Calculated properties

CsTlV2O6 in C2/c by r2SCAN meta-GGA => m*_h,b 3.6 m_0, m_h* along a 4.7 m_0, effective hole mass along the ab-plane normal 12 m_0
PbGa12O19 in P63/mmc by r2SCAN meta-GGA => m_h* (ab plane) 2.9 m_0